| Formula | Space group | Method | ¹¹⁹Sn Mössbauer isomer shift [mm/s] |
|---|---|---|---|
| bct tin | I4/mmm | r2SCAN+rVV10, calibrated | 2.93 |